{"compound": "trigonal TaNb2Ru9", "space_group": "P-3m1, trigonal", "method": "PET-OMat-S (machine-learned potential)", "unit cell volume (Z = 1) [Å³]": 177.9}
{"compound": "cubic KFeSiO4", "space_group": "F-43m, cubic", "method": "r²SCAN+U+rVV10", "unit cell volume (Z = 4) [Å³]": 508.2}
{"compound": "orthorhombic IrGe", "space_group": "Pnma, orthorhombic", "method": "BLYP", "unit cell volume (8 atoms) [Å³]": 137.8}
{"compound": "tetragonal Fe4RuIr3", "space_group": "I4/mmm, tetragonal", "method": "r²SCAN", "cell volume V [Å³]": 212.0, "number of atoms in the cell": 16}